- Co1 Sm1 Sn1 (space group P4/nmm): PET-OMat-S (machine-learned potential) wavenumber of the lowest-lying optical phonon at the Brillouin zone centre (negative if imaginary) 71.88 1/cm
- CoInTiS3 (space group P21/m), (10-2) surface, ending in S (out of TiS) over Ti (out of TiS) and InS: r2SCAN meta-GGA surface energy γ 0.2 J/m²
- In2 S2 Se2 Zn1 (space group C2), at 600 K: r²SCAN+rVV10 lattice contribution to the thermal conductivity parallel to a 3.0 W/(m·K), lattice thermal conductivity κl in the b direction 2.8 W/(m·K), lattice thermal conductivity along the c axis 2.7 W/(m·K)
- Pd4Pt2Ga (space group P1): r2SCAN meta-GGA electronic density of states at the Fermi level N(EF) 0.99 per eV per atom